Calculated properties

| compound | system | functional | average lattice thermal conductivity at room temperature (r2SCAN+U) [W/m·K] |
|---|---|---|---|
| 2H delafossite CuCoO₂ | temperature: 300 | Boltzmann equation in r2SCAN+U | 123.7 |